1. La2RhPt3As4 (space group P-4m2): r2SCAN plasma frequency 3.44 eV, rms Fermi velocity 4.93 ×10⁵ m/s, resistivity times mean free path 22.1 ×10⁻¹⁶ Ω m², lowest plasma frequency 2.64 eV, highest plasma frequency 3.78 eV, resistivity times mean free path along best axis 17.5 ×10⁻¹⁶ Ω m²
2. Zn5Pt5La2 (space group No. 47): r2SCAN plasma frequency 4.61 eV, rms Fermi velocity 6.02 ×10⁵ m/s, resistivity times mean free path 15.1 ×10⁻¹⁶ Ω m², lowest plasma frequency 3.50 eV, highest plasma frequency 5.85 eV, resistivity times mean free path along best axis 9.87 ×10⁻¹⁶ Ω m²
3. CaPt2As2 (space group P4/nmm): r2SCAN plasma frequency 4.09 eV, rms Fermi velocity 4.92 ×10⁵ m/s, resistivity times mean free path 17.2 ×10⁻¹⁶ Ω m², lowest plasma frequency 2.98 eV, highest plasma frequency 4.55 eV, resistivity times mean free path along best axis 13.9 ×10⁻¹⁶ Ω m²
4. Zr6C2ON3 (space group No. 12): r2SCAN plasma frequency 4.88 eV, rms Fermi velocity 7.03 ×10⁵ m/s, resistivity times mean free path 15.4 ×10⁻¹⁶ Ω m², lowest plasma frequency 3.93 eV, highest plasma frequency 6.09 eV, resistivity times mean free path along best axis 10.2 ×10⁻¹⁶ Ω m²
5. SnPtRh2Sc4 (space group No. 166): r2SCAN plasma frequency 3.54 eV, rms Fermi velocity 4.41 ×10⁵ m/s, resistivity times mean free path 18.9 ×10⁻¹⁶ Ω m², lowest plasma frequency 3.42 eV, highest plasma frequency 3.60 eV, resistivity times mean free path along best axis 18.0 ×10⁻¹⁶ Ω m²
6. δ-Pd2Al3 (space group P-3m1): r2SCAN plasma frequency 5.88 eV, rms Fermi velocity 9.81 ×10⁵ m/s, resistivity times mean free path 14.7 ×10⁻¹⁶ Ω m², lowest plasma frequency 4.99 eV, highest plasma frequency 6.28 eV, resistivity times mean free path along best axis 13.0 ×10⁻¹⁶ Ω m²
7. Hg2Rh (space group No. 123): r2SCAN plasma frequency 5.34 eV, rms Fermi velocity 8.80 ×10⁵ m/s, resistivity times mean free path 15.5 ×10⁻¹⁶ Ω m², lowest plasma frequency 4.74 eV, highest plasma frequency 5.62 eV, resistivity times mean free path along best axis 14.3 ×10⁻¹⁶ Ω m²
8. ordered Zn2Ga0.5Al0.5 (space group No. 216): r2SCAN plasma frequency 9.50 eV, rms Fermi velocity 12.8 ×10⁵ m/s, resistivity times mean free path 7.39 ×10⁻¹⁶ Ω m²